When an Al_Mg center in MgO6PdPt2 in No. 65 (in equilibrium with the host's decomposition products) is calculated with r2SCAN with HSE06 band edges (remark: further charges may be stable), the defect formation energy at mid-gap is 2.22 eV.
We ran r2SCAN+rVV10 with HSE06 band edges on a F_Te center in ordered CdTe0.5Se0.25S0.25 in No. 121 (defect formation energy minimized over growth conditions) and found that its defect formation energy at mid-gap is 0.84 eV.